{"formula": "lithium barium chromium oxide (Li2BaCr2O8)", "sg": "R-3, rhombohedral", "xc": "r²SCAN", "magnetization M [Bohr magnetons per atom]": 0.00}
{"formula": "fluorite-type lead fluoride", "experimental value": "band gap = 5.0 eV (cubic)", "xc": "HSEsol", "theoretical smallest valence-to-conduction band gap at the same k-point [eV]": 5.786}